Simulation summary

With PET-OMat-S (machine-learned potential), we obtain for Sc₅AlGaN₇ (R3m, rhombohedral) a volume of the conventional unit cell (hexagonal axes, 42 atoms) of 455.6 Å³.
With r2SCAN, we obtain for ZrW₂ (Fd3̄m, cubic) a unit cell volume (24 atoms) of 440.2 Å³.